Q: What does r²SCAN+U+rVV10 give for Cl8Mn3Tl2 (C2/m, No. 12)?
A: The electron DOS effective mass is 9.3 mₑ, the effective conduction band density of states (300 K) is 7.1e+20 per cm³, the E(next same-spin CB) − E(lowest CB) is 0.00 eV, the effective hole mass is 5.2 mₑ, the m*_DOS,h is 4.6 mₑ and the effective valence band density of states (300 K) is 2.4e+20 per cm³.